Simulation summary

crystal & symmetry & system & method & remark & result \\
\hline
D023-VAl3 & I4/mmm, No. 139 & - & DFT-r2SCAN & - & states at the Fermi level per eV per atom of its element (V 3d) 1.33; states at the Fermi level per eV per atom of its element (Al 3p) 0.13 \\
Ag2SnTe2Se & Cmc21 & - & r2SCAN+rVV10 & - & mean on site force constant (Ag) 50 N/m; mean on site force constant (Sn) 147 N/m; mean on site force constant (Te) 106 N/m; mean on site force constant (Se) 98 N/m \\
Cu2BeGeS4 & I-42m & - & strained cells' levels (r2SCAN, without spin-orbit coupling) & - & holes' deformation potential 1.6 eV \\
MnRh (211) & Pm-3m, No. 221 & - & DFT-r2SCAN & - & surface energy 2.19 J/m2 \\
amorphous Si0.84Ba0.16O1.84 & - & - & r2SCAN+rVV10 & a learned potential made the glass; this method failed its lab check; its conductivities tend to be low & Allen-Feldman thermal conductivity (100 K) 0.378 W/(m K); Allen-Feldman thermal conductivity (150 K) 0.513 W/(m K); Allen-Feldman thermal conductivity (200 K) 0.609 W/(m K); Allen-Feldman thermal conductivity (250 K) 0.679 W/(m K); Allen-Feldman thermal conductivity (400 K) 0.807 W/(m K); Allen-Feldman thermal conductivity (500 K) 0.854 W/(m K) \\
Ag4HgGe2S7 & Cc & Hg on Ge's site, site 4a at 0.35 0.33 0.78, in the growth that favours it most & r2SCAN with HSE06 band edges & further charges may be stable & formation energy with Fermi level in mid gap 1.34 eV \\
CaAg2ZnF8 & P-1, No. 2 & - & r2SCAN and HSE06 & - & electronic permittivity 2.63; ionic permittivity 4.65; refractive index 1.62; birefringence 0.202; reflectance below the gap 0.056; electronic polarisability 14.4 Å³ per formula unit \\
Y2Ag2Se3S & Cm & - & r2SCAN + SOC & - & valence spin splitting 0.00 meV; valence spin splitting coefficient α 0.08 eV Å; conduction spin splitting 0.00 meV \\
Cu2CrSe4 & P-42m, No. 111 & - & r2SCAN+rVV10 & - & electron mass (in the ab plane) 3.3 m_e; electron mass (along c) 1.5 m_e \\
tetragonal tungsten bronze Ba3Nb5O15 (100) & - & terminated by O (out of NbO2), with NbO beneath & DFT-r2SCAN & - & surface energy 1.13 J/m2 \\
Bi4GeSe7 & P-3m1, No. 164 & - & HSE06 + SOC & - & undoped Seebeck coefficient (a, 300 K) -125 μV/K \\
K2Pb2Ti2O7 & P-3, No. 147 & - & DFT-r2SCAN & - & density 4.75 g/cm³; energy above competing phases -3 meV/atom; cohesive energy 5.22 eV/atom \\
Bi2HgNpO8 & Cmmm & - & DFT-r2SCAN & - & mean Bader charge (Bi) 2.17 e; mean Bader charge (Hg) 1.10 e; mean Bader charge (Np) 2.93 e; mean Bader charge (O) -1.05 e \\
Na2Mg3(SO4)3(OH)2·4H2O & Cmc2_1, No. 36 & - & DFT-r2SCAN & - & bulk over shear modulus 0.95; longitudinal sound speed 4.13 km/s; transverse sound speed 2.73 km/s; mean sound speed 2.99 km/s; Debye temperature 411 K; minimum lattice thermal conductivity 1.1 W/(m K) \\
amorphous Si0.68H0.2N0.12 (2.412 g/cm3) & - & - & r2SCAN+rVV10 & a learned potential made the glass; this method failed its lab check; its conductivities tend to be low & Allen-Feldman thermal conductivity at 300 K 0.675 W/(m K); thermal diffusivity at 300 K 0.358 mm²/s \\
ordered GeI1.5Br0.5 & C2/m, No. 12 & - & r2SCAN+rVV10 & - & energy above hull 11 meV/atom; cohesive energy 2.69 eV/atom; density 4.87 g/cm³; formation energy with spin-orbit coupling -0.350 eV/atom \\
BaNi5Ge2 & Immm & - & DFT-r2SCAN & - & reflectance (450 nm) 52 %; reflectance (550 nm) 54 %; reflectance (633 nm) 59 %; reflectance (650 nm) 60 % \\
BaTcO3 & P6_3mc, No. 186 & - & DFT-r2SCAN & - & formation energy -2.40 eV/atom \\
SrV2O5 & Pmmn, No. 59 & 300 K & r2SCAN+U & - & lattice thermal conductivity 7.2 W/(m K); isotopically pure lattice thermal conductivity 7.3 W/(m K); lattice thermal conductivity in 100 nm grains 5.0 W/(m K); lattice thermal diffusivity 3.1 mm²/s; isochoric heat capacity 2.32 MJ/(m³ K); heat capacity weighted anharmonic linewidth percent of frequency 1.5 \\
amorphous Al0.4286N0.1429O0.4286 & - & carbon substituting for oxygen (C_O), averaged over sites & DFT-HSE06 & this method missed its lab check in oxides; a learned potential made the glass & vertical level above valence band (charge +2 to +1) 3.69 eV; vertical level below conduction band (charge +2 to +1) 1.00 eV; vertical level above valence band (charge +1 to 0) 3.86 eV; vertical level below conduction band (charge +1 to 0) 0.71 eV; vertical level above valence band (charge 0 to +1) 0.40 eV; vertical level below conduction band (charge 0 to +1) 4.15 eV \\
Sr2Mg4Zn3Ga & P-4m2, No. 115 & - & DFT-r2SCAN & - & interband ε2 (3 eV) 7.3; interband ε2 (5 eV) 2.9 \\
TiWC2 & R-3m, No. 166 & - & DFT-r2SCAN & - & volume 10.2 Å³/atom \\
RuV3S6 & P6_322, No. 182 & - & DFT-r2SCAN & - & states at the Fermi level per eV per atom of its element (Ru 4d) 0.54; states at the Fermi level per eV per atom of its element (V 3d) 0.38; states at the Fermi level per eV per atom of its element (S 3p) 0.086 \\
SrCaCu2O4 & I4/mmm & - & DFT-HSE06 & - & theoretical least direct gap 2.89 eV \\